{"compound": "lead metaniobate", "space_group": "C2/c", "method": "r²SCAN", "compression modulus [GPa]": 105}
{"compound": "ScFeC2", "space_group": "P4/nmm", "system": "(100) surface, 6.6 Å film", "method": "SevenNet-0 (machine-learned potential)", "surface energy γ [J/m^2]": 1.79}